At the DFT (r2SCAN) level, Np2Ru3Si (R-3m) shows a minimum matching area A_min on diamond(001) for a misfit tolerance of 2% of 95 Å² and an in-plane strain ε at the optimal simple epitaxial match with diamond(001) of 9.1 %.